Computed values

* cubic RuTe2(110) with a face-centered cubic Rh(110) overlayer: r2SCAN+rVV10 (remark: this method failed a lab check: work of separation) work of interfacial separation 2.75 J m⁻²
* Ba2Si3O8 (P2_1/c), fluorine substituting for oxygen, 4e site (0.23, 0.23, 0.48): r2SCAN with HSE06 band edges 0–0 transition energy for hole capture starting from charge state -1 4.48 eV, relaxation energy for hole capture in charge state -1 2.24 eV, PL band maximum ħω_max for radiative capture of a VBM hole in charge state -1 2.24 eV, emission bandwidth at room temperature for hole capture by a center of charge -1 0.93 eV
* La4In3Sn (Pmm2): DFT-r2SCAN La spin moment magnitude (with SOC) 0.15 μB, total ms (with SOC) 1.70 μB per formula unit
* Ba3YTe4 (Cmmm): r2SCAN+rVV10 average Bader volume per Ba atom 29.2 Å3, average Bader volume per Y atom 18.5 Å3, average Bader volume per Te atom 50.7 Å3
* Sr3Ge2B6O16 (P-1), lithium substituting for strontium, Wyckoff position 1a (0, 0, 0): DFT-HSE06 (remark: further charges may be stable) E(0/-) - E_VBM 1.03 eV, E_CBM - E(0/-) 5.58 eV
* K5AtO6 (C2/m): DFT-r2SCAN electron effective mass m* 0.80 m0
* Mg3GeO (Pm-3m): SevenNet-0 (machine-learned potential) volume per atom 15 A^3/atom
* Mg2TiB6 (P6/mmm): isotropic Eliashberg theory in PBEsol Tc (isotropic Migdal–Eliashberg) 0.6 K
* Ca3Pd2Sb3 (Cmcm): DFT-r2SCAN colour parameter L* 72, CIELAB a* -1, CIELAB b* 1, chroma (C*ab) 1
* LaAlTe3 (C2/m): r2SCAN+rVV10 r.m.s. amplitude of vibration of tellurium parallel to the a axis at 298 K 0.126 Å, r.m.s. amplitude of vibration of tellurium parallel to the b axis at 298 K 0.113 Å, 298 K rms displacement ⟨u_c²⟩^(1/2) of tellurium atoms 0.120 Å
* BaRh2Ge4S6 (Pbca), bromine substituting for sulfur, 8c site (0.0, 0.55, 0.0), most favorable growth conditions for this defect: r2SCAN with HSE06 band edges formation energy E_f of the defect with charge +1 for a Fermi level at the top of the valence band -0.14 eV
* Ag2Mo3O9(SeO3) (P21/c): DFT-r2SCAN hole effective mass along a 1.3 m0, hole effective mass perpendicular to the ab plane 8.8 m0
* Ni5Ge (Cmme): DFT-r2SCAN maximum spin moment within an atomic sphere 0.62 μB
* FrIn4Br5 (C2/m): r2SCAN+rVV10 electric field gradient Vzz at Fr 8.31 ×10²¹ V/m², (Vxx − Vyy)/Vzz at the Fr site 0.92
* Na2LiCrF6 (P2_1/c): DFT-HSE06 highest Cr on-site moment magnitude within atom-centered spheres 2.42 μB
* Cu3Ga (P63/mmc): DFT-r2SCAN crystallographic density Dx 8.91 g/cm3, energy relative to the most stable decomposition products -4 meV per atom, atomization energy per atom 3.74 eV/atom, D(EF) 0.30 per eV per atom
* tetragonal Ru2Si3: DFT-r2SCAN electronic part of the relative permittivity (εel) 19.5, ε0 − ε∞ 82.6, RI 4.42, n_max − n_min 0.121, sub-bandgap reflectance 0.398, electronic dipole polarizability 14.1 Å³ per formula unit
* ZnHfO3 (R3c): DFT-r2SCAN volume per atom 12 A^3/atom
* Be10O7N2 (R3m): DFT-r2SCAN modulus of rigidity (G) 170 GPa, elastic modulus (E) 407 GPa
* YMn3(BO3)4 (R3): r2SCAN+U and HSE06 (remark: signs depend on the cell's orientation) piezoelectric modulus e11 0.53 C/m2, piezoelectric modulus e14 0.00 C/m2, piezoelectric modulus e15 -0.11 C/m2, piezoelectric modulus e22 0.13 C/m2, piezoelectric modulus e31 0.23 C/m2, piezoelectric modulus e33 0.21 C/m2
* Sr2MgWO6 (P21/c): DFT-r2SCAN first-neighbor distance r(W–O) 1.92 Å, first-neighbor distance r(Mg–O) 2.06 Å, first-neighbor distance r(Sr–O) 2.56 Å
* Cu2SiS3 (Cmc2_1), (100) surface plane, CuS termination above SiS, from the bulk band edges: DFT-HSE06 conduction band minimum below the vacuum level 3.3 eV
* YPdGa6 (P4/mmm): DFT-r2SCAN formation enthalpy -0.5 eV/atom
* Mn3OF5 (C2/m), at T = 300 K: r2SCAN+U median mean free path Λ of thermal energy carriers 16 nm, v_median of heat-carrying phonons 2.8 km/s, median relaxation time of heat-carrying phonons 4.4 ps